DFT-r2SCAN run on rhombohedral Sc4Au3Ge in R-3m finished: lattice constant a = 4.754 Å, lattice constant c = 23.71 Å, density = 9.056 g/cm³, mean distance to the nearest neighbour = 2.856 Å, shortest distance between two atoms = 2.798 Å
DFT-r2SCAN run on Ca(AsF6)F in P-1 finished: electronic permittivity = 2.10, ionic permittivity = 3.76, refractive index = 1.45, birefringence = 0.017, reflectance below the gap = 0.034, electronic polarisability = 7.25 Å³ per formula unit